At the DFT-PBEsol level, PtNiSi$_2$ (No. 99) shows a volume of the unit cell (Z = 1) of 51.71 Å³ and a volume per atom of 12.93 Å³.
At the DFT-r2SCAN level, Re$_3$S$_4$Cl (No. 14) shows a volume of the unit cell of 750.4 Å³, a number of atoms in the cell of 32 and a volume per atom of 23.45 Å³.
According to DFT-HSE06, La5YC3Se3 (Cm) has a volume of the unit cell of 573.7 Å³, a number of formula units Z of 2 and a volume per atom of 23.90 Å³.
According to PET-OMAD-S (machine-learned potential), K$_2$Ba$_3$SrCa$_2$ (No. 160) has a volume of the unit cell (hexagonal axes, 24 atoms) of 1334 Å³ and a volume per atom of 55.57 Å³.
At the DFT-PBE level, BaSrNb$_2$O$_6$ (No. 225) shows a volume of the unit cell of 556.5 Å³ and a number of formula units Z of 4.
At the r2SCAN+rVV10 level, ZnCP2 (C2/m) shows a volume of the unit cell (Z = 2) of 143.9 Å³.
According to MACE-MPA-0 (machine-learned potential), CaCo$_2$Ge$_2$ (No. 139) has a volume of the unit cell of 163.5 Å³ and a number of atoms in the cell of 10.
At the RPBE level, C15 SmRh$_2$ shows a volume of the unit cell (24 atoms) of 451.2 Å³ and a volume per atom of 18.80 Å³.
According to DFT-PBEsol, W2IrCo (P4/mmm) has a volume of the unit cell of 55.04 Å³, a number of atoms in the cell of 4 and a volume per atom of 13.76 Å³.
According to DFT-HSE06, TiTaIrPtGe2 (Pmm2) has a volume of the unit cell (6 atoms) of 105.5 Å³ and a volume per atom of 17.58 Å³.
According to r2SCAN+D4, Ga2Sn2S5 (Pna21) has a volume of the unit cell of 861.1 Å³ and a number of atoms in the cell of 36.
According to DFT-r2SCAN, CuNiPdSe$_4$ (No. 74) has a volume of the unit cell of 543.2 Å³ and a number of formula units Z of 4.
At the DFT-PBEsol level, Pb$_4$HgSeTe$_4$ (No. 107) shows a volume of the unit cell of 624.5 Å³, a number of formula units Z of 2 and a volume per atom of 31.22 Å³.
At the DFT-r2SCAN level, MgZnSeTe (No. 25) shows a volume of the unit cell of 110.4 Å³ and a number of atoms in the cell of 4.
According to DFT-HSE06, ScHf$_2$Zn$_3$ (No. 123) has a volume of the unit cell (Z = 1) of 109.5 Å³ and a volume per atom of 18.24 Å³.
At the DFT-PBEsol level, MnS (R-3m) shows a volume of the unit cell (hexagonal axes, 6 atoms) of 95.67 Å³.
At the DFT-r2SCAN level, BaCuAg (No. 119) shows a volume of the unit cell (12 atoms) of 327.8 Å³.
At the r2SCAN+rVV10 level, Ni4Pd5 (Immm) shows a volume of the unit cell (18 atoms) of 235.4 Å³ and a volume per atom of 13.08 Å³.
At the SevenNet-0 (machine-learned potential) level, Hf$_3$ZrO$_8$ (No. 25) shows a volume of the unit cell of 136.6 Å³ and a number of formula units Z of 1.
According to DFT-PBEsol, AgNbSeS$_2$ (No. 36) has a volume of the unit cell of 368.8 Å³, a number of atoms in the cell of 20 and a volume per atom of 18.44 Å³.
At the optB88-vdW level, ZrNbMoRu (No. 216) shows a volume of the unit cell of 272.3 Å³, a number of atoms in the cell of 16 and a volume per atom of 17.02 Å³.
According to r2SCAN+rVV10, Tl$_5$Ag$_3$(P$_2$S$_6$)$_2$ (No. 15) has a volume of the unit cell of 2294 Å³, a number of formula units Z of 4 and a volume per atom of 23.90 Å³.
According to r2SCAN+rVV10, CuSeO$_4$·5H$_2$O (No. 2) has a volume of the unit cell (42 atoms) of 365.4 Å³.
According to PBE+D3(BJ), InGaSSe (No. 160) has a volume of the unit cell (hexagonal axes) of 302.6 Å³, a number of formula units Z of 3 and a volume per atom of 25.21 Å³.
According to B3LYP, LiBO2 (P21/c) has a volume of the unit cell of 155.5 Å³ and a number of atoms in the cell of 16.
According to SevenNet-0 (machine-learned potential), LuPd$_5$Al$_2$ (No. 139) has a volume of the unit cell of 253.4 Å³ and a number of formula units Z of 2.
According to DFT-r2SCAN, Ca$_4$NAsTe (No. 63) has a volume of the unit cell of 689.7 Å³ and a number of formula units Z of 4.
At the SevenNet-0 (machine-learned potential) level, NaSb (No. 14) shows a volume of the unit cell (16 atoms) of 489.2 Å³.
According to MACE-MPA-0 (machine-learned potential), FeCoNi$_2$ (No. 25) has a volume of the unit cell (12 atoms) of 134.5 Å³.
At the DFT-r2SCAN level, LaTaO$_4$ (No. 12) shows a volume of the unit cell of 400.9 Å³ and a number of formula units Z of 4.
At the DFT-r2SCAN level, Zn$_3$Te$_2$Se (No. 9) shows a volume of the unit cell (Z = 4) of 636.5 Å³.
According to DFT-PBEsol, ZrAuIn (No. 216) has a volume of the unit cell of 263.8 Å³ and a number of formula units Z of 4.